Simulation summary

At the HISS level, Y₃PdIn₅ in P6̄2m (+0.75% uniaxial strain along [1-100]) shows a calculated E_g of 0.0 eV. According to HSE06, the (010) surface of MnFe2Co3 in Cmmm (6.0 Å film) has a calculated E_g of 0.0 eV. According to B1WC, In₆PAs₅ in C222 has a calculated E_g of 0.4 eV. According to r2SCAN, Ba₂Cu₂TeSF₂ in P4mm has a calculated E_g of 1.6 eV. According to PBEsol+SOC, Lu₆TeO₁₂ in R3̄ has a calculated E_g of 2.4 eV. Measurements on Pd2Si (P-62m) find a band gap of 0 eV (a metal, no gap). At the HSE06 level, dipalladium silicide in I4/mmm shows a calculated E_g of 0.0 eV. According to HSE06, MgZn₅Se₂Te₄ in P3m1 (+2.25% uniaxial strain along [1-100], other dimensions held) has a calculated E_g of 1.6 eV. When AgIn2 (I4/mcm) is measured, the band gap is 0 eV (C16, a metal, no gap). According to r2SCAN-L, phi-AgIn₂ in I4/mcm has a calculated E_g of 0.0 eV. At the evGW0@r2SCAN level, ordered SbTeI₀.₇₅Cl₀.₂₅ in Cm shows a calculated E_g of 1.2 eV. According to HSE06, SrGdAuTe₃ in Cmcm has a calculated E_g of 1.2 eV. At the HSE06+D3 level, MgCd3S4 in P-43m shows a calculated E_g of 2.8 eV. According to r2SCAN, LaAuPdGe2 in I-4m2 has a calculated E_g of 0.0 eV.